Computed values

With r2SCAN meta-GGA, we obtain for Hf6PdGa2 in P-62m a volume of the conventional unit cell (9 atoms) of 178.0 Å³ and a volume per atom of 19.78 Å³. Calculations on TeBr in P-1 with rev-vdW-DF2 (remark: doubtful: it relaxed to a cell whose proportions differ from the given one's by over 8%) yield a volume of the conventional unit cell (Z = 4) of 265.4 Å³.